Computed values

At the DFT (r2SCAN) level, ThWO4(TeO3) [P21/c] shows a density of states effective mass for electrons of 2.0 mₑ, an effective density of states at the conduction band edge at room temperature of 7.2e+19 cm⁻³, an energy difference between the first and second conduction bands of 0.00 eV, a m_h* of 1.5 mₑ, a density of states effective mass of holes of 1.6 mₑ and an effective valence band density of states (300 K) of 5e+19 cm⁻³.
According to DFT (PBEsol), AsAu3Se4 [P-43m] has an E_form of 0.1 eV atom⁻¹.
According to DFT (PBEsol), K2O3Pd [C2/m] has a softest optical mode frequency at q = 0 (negative if unstable) of 48.89 1/cm.
According to r2SCAN+rVV10, anti-ThCr2Si2-type Gd2BiO2(103)/orthorhombic BaGeO3(001) (remark: this method failed a lab check: work of separation) has a work per unit area to separate the interface into two free surfaces of 0.94 J m⁻².
At the DFT (PBEsol) level, Br2CaCs2I2 [I4/mmm] shows a B_0 of 15 GPa.
At the DFT (r2SCAN) level, BiCdO3 [R3] shows a density of states effective mass for electrons of 2.3 mₑ, an effective density of states at the conduction band edge at room temperature of 8.6e+19 cm⁻³, an energy difference between the first and second conduction bands of 2.37 eV, a m_h* of 3.1 mₑ, a density of states effective mass of holes of 9.9 mₑ and an effective valence band density of states (300 K) of 7.9e+20 cm⁻³.
According to HSEsol, In8Sc7Se16V [C2/m] has a theoretical VBM–CBM gap of 0.0 eV.
At the DFT (r2SCAN) level, MgPd8Te2 [C2/m] shows an Im ε_inter at ħω = 0.5 eV of 74, an Im ε_inter at ħω = 0.75 eV of 51, an Im ε_inter at ħω = 1 eV of 37, an Im ε_inter at ħω = 1.25 eV of 34, an Im ε_inter at ħω = 1.5 eV of 30 and an Im ε_inter at ħω = 2 eV of 21.
At the r2SCAN+rVV10 level, Rb4CaCl6 [R-3c] shows an electron effective mass of 0.46 mₑ.
At the r2SCAN with HSE06 band edges level, a vacant Mg site in CaMgO6Si2 [C2/c] shows an emission bandwidth at room temperature for electron capture by a center of charge -1 of 0.82 eV.
At the r2SCAN+rVV10 level, AlB2-type YSi2(11-20)/hexagonal CdS(10-10) (remark: this method failed a lab check: work of separation) shows a work per unit area to separate the interface into two free surfaces of 0.88 J m⁻².
At the r2SCAN+rVV10 level, PdSe3Te [P-1] shows a B_0 of 25 GPa.
At the DFT (r2SCAN) level, HgMnO6Po [P312] shows a m_n* parallel to the (001) plane of 0.33 mₑ and an electron effective mass along c of 0.39 mₑ.
According to r2SCAN+rVV10, GaScSe5Sr2 [Cmc2_1] (remark: without LO-TO splitting) has an ω_max(Γ) of 300 1/cm.
At the DFT (r2SCAN) level, the Eu2N3Si (021) surface [Cmce] (terminated by EuN over EuN) shows an electron work function of 2.4 eV.
According to r2SCAN+U, MgMnF4 [Cmmm] has a Curie–Weiss temperature of 3.2 K.
According to PET-OMAD-S (machine-learned potential), In2Ga4AsP3Bi2 [C2] has an E_form of -0.1 eV atom⁻¹.
According to DFT (r2SCAN), B5Cu3Pt9 [P-62m] has a Pt-5d N(E_F) per eV per Pt atom of 0.18, a Cu-3d N(E_F) per eV per Cu atom of 0.10 and a B-2p N(E_F) per eV per B atom of 0.13.
At the DFT (r2SCAN) level, C3Ge3Mn2V4 [C2/c] shows a mean atomic volume of 12 Å³ per atom.
According to DFT (r2SCAN), Al6Ir5Pt [Cmmm] has a plasma frequency ω_p of 5.45 eV, a root-mean-square Fermi velocity of 8.25 ×10⁵ m/s, a product of resistivity and mean free path of 14.4 ×10⁻¹⁶ Ω m², a minimum plasma frequency of 4.19 eV, a highest plasma frequency ω_p in any direction of 7.31 eV and a ρλ product along the best axis of 7.32 ×10⁻¹⁶ Ω m².
According to r2SCAN+rVV10, P63/mmc Tm(10-10) on P-3m1 Pr2O3(01-11) (remark: this method failed a lab check: work of separation) has a work per unit area to separate the interface into two free surfaces of 1.60 J m⁻².
At the DFT (r2SCAN) level, CFeNiSc2 [P4/mmm] shows a DOS at E_F of 0.65 per eV per atom.
At the r2SCAN+rVV10 level, C14H34N4O4 [P-1] shows an E_form of -0.4 eV atom⁻¹.
According to r2SCAN+U, F6MoSrTl [P-31c] has a ΔE_hull of 66 meV atom⁻¹, a mass per unit volume of 4.77 g/cm³ and a SOC-corrected formation energy of -3.019 eV atom⁻¹.
According to r2SCAN+rVV10, C14H22Cl4N2NiO10 [P-1] has a magnitude of the Ni quadrupole coupling constant of 12.3 MHz and a frequency of the uppermost Ni NQR line of 6.53 MHz.
According to DFT (PBEsol), CdLi2SSe2SiTe [Cm] has a Voigt–Reuss–Hill shear modulus of 14.81 GPa, an E_VRH of 39.26 GPa, a largest normal-mode wavenumber at the simulation cell's Brillouin-zone center of 488.3 1/cm, a ΔE_mix vs. Cm Li2CdSiSe3Te and Cm Li2CdSiS3Te of -3.737 meV atom⁻¹, a Poisson's ratio ν_H in the Hill approximation of 0.326 and a speed of sound (longitudinal, polycrystalline) of 3.733 km/s.
According to r2SCAN+rVV10, LiPaS4Tl2 [P2/m] has an average atomic basin volume of lithium from Bader analysis of 3.9 Å^3, an average atomic basin volume of thallium from Bader analysis of 28.7 Å^3, an average atomic basin volume of protactinium from Bader analysis of 18.8 Å^3 and an average atomic basin volume of sulfur from Bader analysis of 29.1 Å^3.
According to r2SCAN+rVV10, S [P3_221] has a pressure derivative of the band gap of -154 meV/GPa, a theoretical dE_g/d ln V of 1.99 eV, a theoretical direct-gap volume deformation potential a_V of 2.05 eV and a bulk modulus (K) of 12.9 GPa. As measured, S (orthorhombic, Fddd) has a pressure slope of the gap of -74 meV/GPa (298 K, indirect gap, up to 25 GPa, optical absorption) and a bulk modulus of 7.7 GPa.
According to r2SCAN with HSE06 band edges, a P-on-Si substitution in BaGeO9Si3 [P-6c2] has a no. of unpaired electrons for defect charge +1 of 0.00, a no. of unpaired electrons for defect charge 0 of 1 and a no. of unpaired electrons for defect charge -1 of 0.00.
According to DFT (r2SCAN), LaAu2Ge2 [P4/nmm] has a ρλ along the worst axis of 33.3 ×10⁻¹⁶ Ω m².
According to r2SCAN + SOC, mobile holes (h⁺) in AgS3SrY [C2/m] has a thermopower at room temperature for a doping level of 1e+18 cm⁻³ of 513 μV K⁻¹, a thermopower at room temperature for a doping level of 1e+19 cm⁻³ of 316 μV K⁻¹, a thermopower at room temperature for a doping level of 1e+20 cm⁻³ of 128 μV K⁻¹ and a thermopower at room temperature for a doping level of 1e+21 cm⁻³ of 10 μV K⁻¹.
At the HSE06 + SOC level, electrons in Pb6S5 [C2/m] shows a maximum S²σ/τ at room temperature of 16 ×10¹⁰ W/(m K² s), a maximum S²σ/τ at 600 K of 32 ×10¹⁰ W/(m K² s) and a maximum S²σ/τ at 900 K of 30 ×10¹⁰ W/(m K² s).